Simulation summary

Within HSE06, NbRu2Cu (space group P4/mmm) is found to have a Debye temperature from elastic wave velocities of 444.7 K. Within HSE06, Ac3MnRe2N8 (space group P-3m1) is found to have a calculated electronic band gap of 0.0 eV. A random alloy of Y0.5In1.5O3 (space group Ia-3) was studied in r²SCAN, where its ⟨dNN(Y–O)⟩ equals 2.26 Å and its ⟨dNN(In–O)⟩ equals 2.20 Å. AsFMgSr (space group P4/nmm, No. 129) (at 600 K) was studied in r²SCAN, where its median group velocity vg of the heat carriers in the most thermally resistive direction equals 2.1 km/s and its median τ of heat-carrying phonons along the direction of lowest κ equals 14 ps. ordered Rb0.5K0.5NaTe (space group P4mm, No. 99) was studied in r2SCAN+rVV10, where its distance to the convex hull equals 9 meV per atom, its atomization energy per atom equals 2.70 eV atom⁻¹, its density equals 3.32 g/cm3 and its SOC-corrected formation energy equals -1.192 eV atom⁻¹. Within Boltzmann equation in PET-MAD, on a structure that the potential relaxed and DFT didn't, ordered CdSe0.5S0.5 (space group I-42d, No. 122) (temperature: 300) is found to have a proportion of lattice thermal conductivity due to interband phonon tunnelling at room temperature (Boltzmann transport, machine-learned interatomic potential) of 1.91 %, a Γ_4ph/Γ_total of heat-carrying modes (300 K, BTE, ML potential) of 38.6 %, a thermal-conductivity-weighted median phonon mean free path at room temperature from the BTE with a machine-learning interatomic potential of 193.5 nm, an a-axis lattice thermal conductivity at room temperature (BTE, machine-learned potential) of 6.56 W/mK, a κ_lat along the b axis at room temperature from the phonon Boltzmann equation with a machine-learned potential of 6.56 W/mK and a c-axis lattice thermal conductivity at room temperature from the Boltzmann transport equation with a machine-learned potential of 6.30 W/mK. ordered Sc0.125Al0.875N (space group Cm, No. 8) was studied in r²SCAN, where its spontaneous polarisation equals 128 μC/cm2, its upper-bound estimate of the polarization reversal barrier Eb equals 289 meV per atom, its upper bound on the polar well depth equals 122 meV per atom, its upper bound on the theoretical polarization switching field equals 128 MV/cm and its nonpolar reference energy per atom above the polar state equals 122 meV per atom. Within LDA, C12H12F12 (space group P-1, No. 2) (remark: doubtful) is found to have a harmonic mean of the directional hole effective masses of 5.499 m0. A (01-11)-oriented surface of thulium oxyselenide (space group P-3m1, No. 164) was studied in r²SCAN, where its γ_surf equals 0.8 J m⁻². A nearest-neighbor F_O–V_O pair in tetragonal tin monoxide was studied in r²SCAN, where its metastable transition level ε(3+/2+) measured from the VBM equals 0.07 eV and its metastable transition level ε(2+/1+) measured from the VBM equals -0.18 eV. Na4NiO6Ru (space group C2, No. 5) was studied in r2SCAN+U, where its calculated electronic band gap equals 0.6 eV. Within r2SCAN with HSE06 band edges, the PdCoO2/Ge (110) metal-semiconductor junction (remark: this method failed a lab check: a barrier's change between two nitrides or other such compounds on Si or Ge) is found to have an Ec − EF at the interface of 0.252 eV and an EF − Ev at the interface of 0.401 eV. Within LDA, a (1 0 0)-oriented surface of nickel disulfide (space group Pnnm, No. 58) (9.0 Å film) is found to have a calculated electronic band gap of 0.0 eV. When bulk NiS2 (vaesite, Pa-3) is measured, the band gap is 0.3 eV (300 K, approximate value). chalcopyrite cadmium germanium phosphide was studied in LDA, where its softest optical mode frequency at q = 0 (negative if unstable) equals 61.83 cm-1. Within r2SCAN+rVV10, Rb4S5Te2 (space group Cm, No. 8) is found to have a cell volume per atom of 34 Å3/atom. Within r2SCAN+rVV10, Ba3Rh2Bi4 (space group C2/m) is found to have a real part ε1 of the complex permittivity for 633 nm light of 1.4 and an imaginary permittivity ε″ at 633 nm of 14. A (11-20)-oriented surface of CScTeY (space group P63mc, No. 186) (3.7 Å film) was studied in GAM, where its surface ionization potential equals 4.2 eV. O9V5 (space group P-1, No. 2) was studied in r²SCAN, where its highest magnetic moment on any atom equals 1.28 Bohr magnetons, its saturation magnetic polarisation Js equals 0.54 T, its absolute value of the spin polarization at EF equals 100 % and its energy change from FM to the most stable non-FM ordering equals 5 meV per magnetic atom. Within r2SCAN+rVV10, Pt (111) [Fm-3m] grown on Pt2B (0001) [P63/mmc] is found to have a work of separation (WoS) of 4.04 J m⁻², a shortest distance across the interface of 2.58 Å and a contact potential difference Φ(film) − Φ(substrate) of 0.401 eV. C12H11FO4S (space group P-1) was studied in r2SCAN+rVV10, where its electron density-of-states effective mass equals 3.2 m0, its conduction band effective density of states Nc at room temperature equals 1.5e+20 per cm³, its energy difference between the first and second conduction bands equals 0.13 eV, its hole eff. mass equals 8.0 m0, its valence-band density-of-states effective mass equals 8.6 m0 and its hole effective density of states (Nv) at room temperature equals 6.3e+20 per cm³. Within r²SCAN, Co9Mn2Sc (space group R-3m, No. 166) is found to have a NN Co–Co separation of 2.33 Å, a shortest Mn–Co distance of 2.71 Å and a shortest Sc–Co distance of 2.74 Å. Within r²SCAN, CuGePd6Sr2 (space group C2/m, No. 12) is found to have an average Bader volume per Sr atom of 19.0 Å3, an average Bader volume per Pd atom of 22.1 Å3, an average Bader volume per Cu atom of 15.9 Å3 and an average Bader volume per Ge atom of 16.4 Å3. Within r²SCAN, Ge2NiSr (space group R-3m, No. 166) is found to have a real part ε1 of the complex permittivity for 633 nm light of 0.00 and an imaginary permittivity ε″ at 633 nm of 12. Within r²SCAN, Mn2Co3Ni (space group Cmmm) is found to have a cell volume per atom of 12 Å3/atom.